Q: What does r²SCAN give for PdAuGe$_{2}$ (space group P2$_{1}$/m)?
A: The reflectance (450 nm) is 63 %, the reflectance (550 nm) is 65 %, the reflectance (633 nm) is 66 % and the reflectance (650 nm) is 67 %.

Q: What does r²SCAN give for YNiCu (space group P$\bar{6}$m2)?
A: The reflectance (450 nm) is 59 %, the reflectance (550 nm) is 54 %, the reflectance (633 nm) is 59 % and the reflectance (650 nm) is 59 %.

Q: What does r²SCAN give for La2YPt4Ge3 (space group P-4m2)?
A: The reflectance (450 nm) is 47 %, the reflectance (550 nm) is 39 %, the reflectance (633 nm) is 43 % and the reflectance (650 nm) is 44 %.

Task: estimate the r²SCAN result for Ba2CuGa7 (space group P-4m2).
Answer: reflectance (450 nm) 55 %, reflectance (550 nm) 58 %, reflectance (633 nm) 59 % and reflectance (650 nm) 58 %